Simulation summary

| compound | space group | case | method | result |
|---|---|---|---|---|
| Y2AgAl3 | Cm, monoclinic | - | r2SCAN | magnetization M 0.09 μ_B/atom |
| V2MoTe6 | C2/m, monoclinic | -1.5% strain applied along the [010] axis | rVV10 | lowest optical-branch frequency at the BZ center (negative for an imaginary mode) 54.40 cm^-1 |